Calculated properties

With r2SCAN, we obtain for Zr2MnIr3Si4 (P-4m2) a principal EFG component Vzz at the Zr site of 5.73 ×10²¹ V/m², a η of the EFG at Zr of 0.07, a magnitude of the Zr quadrupole coupling constant of 24.4 MHz and a Zr NQR frequency ν_NQR (highest line) of 7.31 MHz. With r2SCAN, we obtain for the lithium calcium hafnium fluoride Li2CaHfF8 (I-4, no. 82) (at a temperature of 600 K) a wavenumber below which modes carry 50% of the heat in a polycrystal with 100 nm grains of 54 cm^-1 and a wavenumber below which modes carry 90% of the heat in a polycrystal with 100 nm grains of 217 cm^-1. With r2SCAN, we obtain for Y3GeN2 (P63/mmc, no. 194) a hyperbolic window width of 0.00 eV and an average imaginary part of the interband relative permittivity (800–2500 nm) of 22. Calculations on the aluminum vacancy in BaAlBO3F2 (P-62c, no. 190) with r²SCAN with HSE06 band edges yield a double acceptor level (-/2-) above Ev of 2.59 eV, a double acceptor level (-/2-) below Ec of 5.71 eV, a triple acceptor level (2-/3-) above Ev of 3.43 eV and a triple acceptor level (2-/3-) below Ec of 4.87 eV. Calculations on C24H12 (P21/c, no. 14) with r²SCAN+rVV10 shifted to the HSE06 gap yield a refractive index along the b axis at 589 nm of 2.24, a nc(589 nm) of 2.28 and a refractive index along a* (λ = 589 nm) of 2.75. With r2SCAN, we obtain for CdCuAgSiS4 (I-4, no. 82) an rms atomic displacement of silver per Cartesian direction at 298 K of 0.159 Å, an rms atomic displacement of copper per Cartesian direction at 298 K of 0.137 Å, an rms atomic displacement of cadmium per Cartesian direction at 298 K of 0.130 Å, an rms atomic displacement of silicon per Cartesian direction at 298 K of 0.092 Å and an rms atomic displacement of sulfur per Cartesian direction at 298 K of 0.108 Å. With r²SCAN+rVV10, we obtain for the potassium cerium hafnium selenide K4Ce3HfSe8 (R-3m, no. 166) a ρλ product along the least favorable axis of 114 ×10⁻¹⁶ Ω m² and a transport spin polarisation of 64 %. With HSE06, we obtain for the yttrium aluminum gallium oxide Y4Al3GaO12 (P-1, no. 2) a calculated energy gap of 7.41 eV. Calculations on SnCdP2 chalcopyrite with HSE06 + spin-orbit coupling yield an intrinsic σ/τ along the a axis at 900 K of 0.0020 ×10¹⁸ per Ω m s and an intrinsic σ/τ along c at 900 K of 0.0021 ×10¹⁸ per Ω m s. With r2SCAN, we obtain for the neutral gallium vacancy in GaLi5Ge2O8 (P21, no. 4) a vacancy-induced change in total magnetic moment of 1 μ_B. Calculations on La3Co7Al2 (R-3m) with r2SCAN yield an E_form of -0.08 eV/atom. Calculations on a (001)-oriented surface of strontium scandium oxide SrSc2O4 (Cmcm, no. 63) (top layer SrO, then O, from the bulk band edges) with HSE06 yield a conduction band minimum below the vacuum level of 0.28 eV.